Calculated properties

We ran DFT (r2SCAN) on SrMg₅Ge₃ (Cmcm, no. 63) and found that its electronic density of states at the Fermi level N(E_F) is 0.031 per eV per atom. We ran DFT (r2SCAN) on Y2ZnGe (P21/m) and found that its electronic density of states at the Fermi level N(E_F) is 0.61 per eV per atom. When La₅Sn₂P₂ (Cmce, no. 64) is calculated with r2SCAN+rVV10, the electronic density of states at the Fermi level N(E_F) is 0.74 per eV per atom. We ran DFT (r2SCAN) on Ni₅PdGa₂ (Pbam, no. 55) and found that its electronic density of states at the Fermi level N(E_F) is 0.55 per eV per atom. We ran DFT (r2SCAN) on La₂PdZn₃Al₄ (P4̄m2, no. 115) and found that its electronic density of states at the Fermi level N(E_F) is 0.41 per eV per atom. We ran DFT (r2SCAN) on V₂NiSi₂ (C2/m, no. 12) and found that its electronic density of states at the Fermi level N(E_F) is 0.28 per eV per atom. When SrFeRhP₂ (I4̄m2, no. 119) is calculated with DFT (r2SCAN), the electronic density of states at the Fermi level N(E_F) is 0.82 per eV per atom. When Ta₂Pd (P4/nmm, no. 129) is calculated with DFT (r2SCAN), the electronic density of states at the Fermi level N(E_F) is 0.80 per eV per atom.